rutile (TiO2)
functional: PBEsol
cell volume V (Z = 2): 61.95 Å³
volume per atom: 10.33 Å³

Pd2Sn3 (space group P63/mmc)
functional: HSE06
conventional cell volume: 213.9 Å³
number of formula units Z: 2

PdV3O9 (space group No. 15)
functional: r2SCAN
volume of the conventional unit cell (52 atoms): 799.8 Å³
volume per atom: 15.38 Å³

RuAl (space group P213)
functional: r2SCAN
cell volume: 110.6 Å³
number of formula units Z: 4

In5GaP3Sb3 (space group No. 6)
functional: PBEsol
unit cell volume: 345.8 Å³
number of formula units Z: 1

RbLiCaTe2 (space group No. 119)
functional: PET-OMAD-S (machine-learned potential)
conventional cell volume: 355.3 Å³
number of formula units Z: 2

CsAg2ClF2 (space group No. 11)
functional: r²SCAN+rVV10
unit cell volume (12 atoms): 271.8 Å³
volume per atom: 22.65 Å³

Pu2Cl2F3 (space group C2/m)
functional: r²SCAN+U
volume of the conventional unit cell: 259.7 Å³
number of formula units Z: 2

Cu3Au-type Pt3Sn
functional: r2SCAN
unit cell volume: 65.24 Å³
number of formula units Z: 1
volume per atom: 16.31 Å³

Ba2OsO3N (space group No. 71)
functional: r2SCAN
volume of the unit cell (14 atoms): 212.5 Å³

BeGeAs2 (space group No. 122)
functional: HSE06
unit cell volume: 315.5 Å³
number of atoms in the cell: 16
volume per atom: 19.72 Å³

SnSi5 (space group No. 119)
functional: BEEF-vdW
unit cell volume: 272.3 Å³
number of atoms in the cell: 12

ordered Hf0.25Zr0.25Ti0.5O2 (space group No. 82)
functional: MACE-MPA-0 (machine-learned potential)
cell volume V (24 atoms): 265.1 Å³
volume per atom: 11.05 Å³

Cs2ZrF6 (space group No. 164)
functional: PBEsol
unit cell volume: 173.8 Å³
number of formula units Z: 1

KGaS2 (space group No. 5)
functional: PET-MAD-S 1.6 (machine-learned potential)
unit cell volume (Z = 4): 491.5 Å³

ReCo2Si (space group No. 225)
functional: PBEsol
unit cell volume (16 atoms): 186.9 Å³